Calculated properties

- tetragonal La2Pd3AgSi4 (lanthanum palladium silver silicide) [P-4m2]: r2SCAN electrons per atom (filled shells, La 5d) 2.3, band centre from the Fermi level (filled shells, La 5d) -2.55 eV, electrons per atom (filled shells, La 4f) 0.2, band centre from the Fermi level (filled shells, La 4f) -1.98 eV, electrons per atom (filled shells, Pd 4d) 9.2, band centre from the Fermi level (filled shells, Pd 4d) -3.96 eV
- ScCo2Ga [P4/mmm]: r2SCAN electrons per atom (filled shells, Sc 3d) 2.1, band centre from the Fermi level (filled shells, Sc 3d) -2.43 eV, electrons per atom (filled shells, Co 3d) 7.9, band centre from the Fermi level (filled shells, Co 3d) -2.12 eV, electrons per atom (filled shells, Ga 4s) 1.2, band centre from the Fermi level (filled shells, Ga 4s) -7.30 eV
- cubic intermetallic RhPdAgIn [F-43m]: r2SCAN electrons per atom (filled shells, Rh 4d) 8.6, band centre from the Fermi level (filled shells, Rh 4d) -1.67 eV, electrons per atom (filled shells, Pd 4d) 9.4, band centre from the Fermi level (filled shells, Pd 4d) -2.79 eV, electrons per atom (filled shells, Ag 4d) 9.8, band centre from the Fermi level (filled shells, Ag 4d) -4.55 eV
- cubic K2YNpO6 (potassium yttrium neptunium oxide) [Fm-3m]: r2SCAN electrons per atom (filled shells, K 3p) 6.0, band centre from the valence band top (filled shells, K 3p) -11.61 eV, electrons per atom (filled shells, Y 4d) 1.2, band centre from the valence band top (filled shells, Y 4d) -2.32 eV, electrons per atom (filled shells, Np 6d) 1.8, band centre from the valence band top (filled shells, Np 6d) -2.94 eV
- cubic intermetallic LaCuAgIn [F-43m]: r2SCAN electrons per atom (filled shells, Ag 4d) 9.7, band centre from the Fermi level (filled shells, Ag 4d) -5.05 eV, electrons per atom (filled shells, In 5s) 1.2, band centre from the Fermi level (filled shells, In 5s) -5.50 eV, electrons per atom (filled shells, In 5p) 2.4, band centre from the Fermi level (filled shells, In 5p) -2.00 eV
- monoclinic CaLaMnNbO6 [Pc]: r²SCAN+U electrons per atom (filled shells, Nb 4d) 2.6, band centre from the valence band top (filled shells, Nb 4d) -4.80 eV, electrons per atom (filled shells, O 2p) 5.0, band centre from the valence band top (filled shells, O 2p) -3.28 eV
- Tl3Ce3HfS8 [R-3m]: r²SCAN+rVV10 electrons per atom (filled shells, Hf 5d) 2.5, electrons per atom (filled shells, S 3p) 4.6, band centre from the valence band top (filled shells, S 3p) -3.31 eV
- cubic Ba4SrSn3O12 (barium strontium tin oxide) [Im-3m]: r2SCAN electrons per atom (filled shells, O 2p) 5.1, band centre from the Fermi level (filled shells, O 2p) -1.44 eV
- tetragonal intermetallic Ag12InAl3 [P4/mmm]: r2SCAN electrons per atom (filled shells, Al 3p) 2.6, band centre from the Fermi level (filled shells, Al 3p) -3.49 eV
- tetragonal Sr2Au4Ga3Sb (strontium gold gallium antimonide) [P-4m2]: r2SCAN electrons per atom (filled shells, Sb 5s) 1.7, band centre from the Fermi level (filled shells, Sb 5s) -9.66 eV, electrons per atom (filled shells, Sb 5p) 3.7, band centre from the Fermi level (filled shells, Sb 5p) -3.56 eV
- triclinic AsCdGePSn [P1]: r2SCAN electrons per atom (filled shells, As 4p) 3.7, band centre from the Fermi level (filled shells, As 4p) -3.42 eV, electrons per atom (filled shells, P 3p) 3.8, band centre from the Fermi level (filled shells, P 3p) -3.75 eV
- trigonal NaTlPuBr6 (sodium thallium plutonium bromide) [P-31c]: r²SCAN+U electrons per atom (filled shells, Tl 6s) 2.0, band centre from the valence band top (filled shells, Tl 6s) -3.43 eV, electrons per atom (filled shells, Tl 6p) 0.7, electrons per atom (filled shells, Pu 6d) 2.3, electrons per atom (filled shells, Pu 5f) 4.9, band centre from the valence band top (filled shells, Pu 5f) -2.23 eV
- tetragonal intermetallic La3YIn12 [P4/mmm]: r2SCAN electrons per atom (filled shells, In 5s) 1.1, band centre from the Fermi level (filled shells, In 5s) -5.17 eV, electrons per atom (filled shells, In 5p) 1.8, band centre from the Fermi level (filled shells, In 5p) -2.61 eV
- tetragonal Ni4Zn3Si (nickel zinc silicide) [P4/mmm]: r2SCAN electrons per atom (filled shells, Ni 3d) 9.0, band centre from the Fermi level (filled shells, Ni 3d) -2.19 eV, electrons per atom (filled shells, Zn 3d) 10, band centre from the Fermi level (filled shells, Zn 3d) -7.53 eV, electrons per atom (filled shells, Si 3p) 3.1, band centre from the Fermi level (filled shells, Si 3p) -5.76 eV
- tetragonal CaCo2P2 (calcium cobalt phosphide) [I4/mmm]: r2SCAN electrons per atom (filled shells, Co 3d) 8.0, band centre from the Fermi level (filled shells, Co 3d) -2.25 eV, electrons per atom (filled shells, P 3p) 3.9, band centre from the Fermi level (filled shells, P 3p) -4.84 eV
- orthorhombic intermetallic CoRh2Pt6 [Fmmm]: r2SCAN electrons per atom (filled shells, Co 3d) 7.5, band centre from the Fermi level (filled shells, Co 3d) -2.98 eV, electrons per atom (filled shells, Rh 4d) 8.2, band centre from the Fermi level (filled shells, Rh 4d) -2.94 eV, electrons per atom (filled shells, Pt 5d) 8.9, band centre from the Fermi level (filled shells, Pt 5d) -3.56 eV
- orthorhombic intermetallic Ba2ZnAl2 [Immm]: r2SCAN electrons per atom (filled shells, Ba 5p) 6.0, band centre from the Fermi level (filled shells, Ba 5p) -14.15 eV, electrons per atom (filled shells, Zn 3d) 9.9, band centre from the Fermi level (filled shells, Zn 3d) -7.35 eV, electrons per atom (filled shells, Al 3p) 3.1, band centre from the Fermi level (filled shells, Al 3p) -1.67 eV
- hexagonal Zr4CuSnC2 (zirconium copper tin carbide) [P-6m2]: r2SCAN electrons per atom (filled shells, Sn 5p) 2.8, band centre from the Fermi level (filled shells, Sn 5p) -2.94 eV, electrons per atom (filled shells, C 2p) 3.3, band centre from the Fermi level (filled shells, C 2p) -3.31 eV
- vacancy-ordered double perovskite cesium hexabromopalladate: r²SCAN+rVV10 electrons per atom (filled shells, Cs 5p) 6.0, band centre from the valence band top (filled shells, Cs 5p) -6.35 eV, electrons per atom (filled shells, Pd 4d) 8.5, band centre from the valence band top (filled shells, Pd 4d) -3.44 eV, electrons per atom (filled shells, Br 4p) 5.4, band centre from the valence band top (filled shells, Br 4p) -1.40 eV
- monoclinic intermetallic CaLaY4 [C2/m]: r2SCAN electrons per atom (filled shells, La 5d) 2.6, band centre from the Fermi level (filled shells, La 5d) -0.93 eV, electrons per atom (filled shells, La 4f) 0.1, band centre from the Fermi level (filled shells, La 4f) -0.58 eV, electrons per atom (filled shells, Y 4d) 2.0, band centre from the Fermi level (filled shells, Y 4d) -0.92 eV
- Y2O2S [P63/mmc]: r2SCAN electrons per atom (filled shells, Y 4d) 1.4, band centre from the valence band top (filled shells, Y 4d) -3.01 eV, electrons per atom (filled shells, O 2p) 4.9, band centre from the valence band top (filled shells, O 2p) -2.79 eV, electrons per atom (filled shells, S 3p) 4.8, band centre from the valence band top (filled shells, S 3p) -1.54 eV
- tetragonal intermetallic Sc3AuGa2 [P4/mmm]: r2SCAN electrons per atom (filled shells, Sc 3d) 1.9, band centre from the Fermi level (filled shells, Sc 3d) -2.25 eV, electrons per atom (filled shells, Au 5d) 9.6, band centre from the Fermi level (filled shells, Au 5d) -5.30 eV, electrons per atom (filled shells, Ga 4s) 1.3, band centre from the Fermi level (filled shells, Ga 4s) -6.81 eV
- hexagonal Sc3CoIn3Ge2 (scandium cobalt indium germanide) [P-62m]: r2SCAN electrons per atom (filled shells, Sc 3d) 1.9, band centre from the Fermi level (filled shells, Sc 3d) -2.13 eV, electrons per atom (filled shells, Co 3d) 8.0, band centre from the Fermi level (filled shells, Co 3d) -1.77 eV, electrons per atom (filled shells, In 5s) 1.1, band centre from the Fermi level (filled shells, In 5s) -6.66 eV
- tetragonal intermetallic TaFePt2 [P4/mmm]: r2SCAN electrons per atom (filled shells, Ta 5d) 4.0, band centre from the Fermi level (filled shells, Ta 5d) -3.57 eV, electrons per atom (filled shells, Fe 3d) 6.7, band centre from the Fermi level (filled shells, Fe 3d) -2.69 eV, electrons per atom (filled shells, Pt 5d) 8.9, band centre from the Fermi level (filled shells, Pt 5d) -4.55 eV
- orthorhombic Ra2PaF11 (radium protactinium fluoride) [Ibam]: r2SCAN electrons per atom (filled shells, Pa 6d) 1.3, band centre from the valence band top (filled shells, Pa 6d) -2.43 eV, electrons per atom (filled shells, Pa 5f) 1.3, band centre from the valence band top (filled shells, Pa 5f) -1.51 eV, electrons per atom (filled shells, F 2p) 5.5, band centre from the valence band top (filled shells, F 2p) -1.38 eV
- cubic Zr4Co2N (zirconium cobalt nitride) [Fd-3m]: r2SCAN electrons per atom (filled shells, Zr 4d) 3.0, band centre from the Fermi level (filled shells, Zr 4d) -2.12 eV, electrons per atom (filled shells, Co 3d) 7.8, band centre from the Fermi level (filled shells, Co 3d) -2.05 eV, electrons per atom (filled shells, N 2p) 4.1, band centre from the Fermi level (filled shells, N 2p) -4.72 eV
- Cs6VAs4 [P63mc]: r²SCAN+rVV10 electrons per atom (filled shells, Cs 5p) 5.9, band centre from the Fermi level (filled shells, Cs 5p) -9.59 eV, electrons per atom (filled shells, V 3d) 3.8, band centre from the Fermi level (filled shells, V 3d) -1.45 eV, electrons per atom (filled shells, As 4s) 1.8, band centre from the Fermi level (filled shells, As 4s) -9.40 eV
- monoclinic K2CeCdO4 (potassium cerium cadmium oxide) [P2/m]: r2SCAN electrons per atom (filled shells, K 3p) 6.0, band centre from the valence band top (filled shells, K 3p) -12.41 eV, electrons per atom (filled shells, Ce 5d) 1.5, band centre from the valence band top (filled shells, Ce 5d) -2.32 eV, electrons per atom (filled shells, Ce 4f) 0.9, band centre from the valence band top (filled shells, Ce 4f) -0.92 eV
- K2ReF8 [Pnma]: r2SCAN electrons per atom (filled shells, K 3p) 6.0, band centre from the valence band top (filled shells, K 3p) -11.31 eV, electrons per atom (filled shells, Re 5d) 3.6, band centre from the valence band top (filled shells, Re 5d) -6.15 eV, electrons per atom (filled shells, F 2p) 5.5, band centre from the valence band top (filled shells, F 2p) -4.08 eV
- tetragonal Ta2Ru5GaB2 (tantalum ruthenium gallium boride) [P4/mbm]: r2SCAN electrons per atom (filled shells, Ga 4p) 2.2, band centre from the Fermi level (filled shells, Ga 4p) -3.64 eV, electrons per atom (filled shells, B 2p) 2.4, band centre from the Fermi level (filled shells, B 2p) -4.59 eV
- monoclinic B2FrLi5O6 [C2/c]: r2SCAN electrons per atom (filled shells, B 2p) 1.1, band centre from the valence band top (filled shells, B 2p) -3.96 eV, electrons per atom (filled shells, O 2p) 5.2, band centre from the valence band top (filled shells, O 2p) -2.38 eV
- monoclinic Cs3RbNp2Te6 (cesium rubidium neptunium telluride) [C2/m]: r²SCAN+rVV10 electrons per atom (filled shells, Cs 5p) 6.0, band centre from the valence band top (filled shells, Cs 5p) -8.64 eV, electrons per atom (filled shells, Rb 4p) 6.0, band centre from the valence band top (filled shells, Rb 4p) -10.55 eV, electrons per atom (filled shells, Np 6d) 2.3, electrons per atom (filled shells, Np 5f) 4.0